First-principles data

At the r²SCAN level, La3Pt4Sn4 (Immm, No. 71) shows an energy above hull of 53 meV/atom, a cohesive energy of 5.35 eV/atom, a states at Fermi level of 0.59 per eV per atom, an unenhanced Sommerfeld coefficient of 15.3 mJ/(mol K²), a density of 10.88 g/cm³ and a formation energy with spin-orbit coupling of -1.013 eV/atom.
At the r²SCAN level, ordered Rh2As0.5P0.5 (P4/mmm, No. 123) shows an energy above hull of 11 meV/atom, a cohesive energy of 5.34 eV/atom, a states at Fermi level of 0.32 per eV per atom, an unenhanced Sommerfeld coefficient of 2.22 mJ/(mol K²) and a density of 9.78 g/cm³.